Simulation summary

BiF3 (space group Fm-3m) was studied in PET-MAD-S 1.6 (machine-learned potential), where its cell volume V equals 186.0 Å³ and its number of formula units Z equals 4.
Within r²SCAN+rVV10, VWN3 (space group Pmc21) is found to have a cell volume V of 384.4 Å³, a number of formula units Z of 8 and a volume per atom of 9.610 Å³.
beta-Lu2Si2O7 was studied in MACE-MPA-0 (machine-learned potential), where its cell volume (Z = 2) equals 280.1 Å³.
Within DFT (PBEsol), tetragonal BaAu3Ga (space group I4mm, #107) is found to have a unit cell volume (Z = 2) of 226.9 Å³.
Within r²SCAN+rVV10, monoclinic AgAl3As2Te2 (space group C2, #5) is found to have a volume of the unit cell of 419.8 Å³ and a number of formula units Z of 2.
Within r²SCAN+rVV10, Ca4WSb4O13 (space group P4/m) is found to have a conventional cell volume (22 atoms) of 374.7 Å³.
Within r²SCAN+rVV10, Mn2MoO6 (space group P42/mnm) is found to have a unit cell volume (18 atoms) of 186.3 Å³ and a volume per atom of 10.35 Å³.
orthorhombic SrSn2GeSe4 (space group Cmmm, #65) was studied in r²SCAN+rVV10, where its unit-cell volume (16 atoms) equals 426.6 Å³.